Simulation summary

[LDA] TiReSSe3 in P3m1: energy of formation = -0.69 eV per atom